Computed values

We ran SCAN+rVV10 on tetragonal Ga1 Mg1 Pt1 (space group I4mm) and found that its conventional cell volume is 91.35 Å³ and its number of atoms in the cell is 6.

We ran PBE+U on monoclinic Co1 Na1 O8 Ti3 (space group Cm) and found that its cell volume is 295.4 Å³ and its number of formula units Z is 2.

When monoclinic Be2 F6 Zn1 (space group C2) is calculated with DFT (r2SCAN), the cell volume V is 221.8 Å³, the number of formula units Z is 2 and the volume per atom is 12.32 Å³.

When orthorhombic Cr4 Mo1 Ta1 Ti2 (space group Pmmm) is calculated with DFT (r2SCAN), the unit cell volume is 110.7 Å³ and the number of formula units Z is 1.

When tetragonal C1 Ce1 Ga2 Mn2 (space group P4/mmm) is calculated with DFT (r2SCAN), the cell volume (6 atoms) is 94.02 Å³ and the volume per atom is 15.67 Å³.

When trigonal Hf2 S2 Se4 V1 (space group P-3m1) is calculated with rVV10, the unit-cell volume is 208.8 Å³ and the number of formula units Z is 1.

We ran rigid-ion Morse (force field) on orthorhombic O7 Si2 Sr1 Zr1 (space group Cmcm) and found that its volume of the conventional unit cell is 581.5 Å³ and its number of atoms in the cell is 44.

We ran DFT (PBEsol) on 211 MAX phase Lu2SnC and found that its unit cell volume is 159.6 Å³, its number of atoms in the cell is 8 and its volume per atom is 19.95 Å³.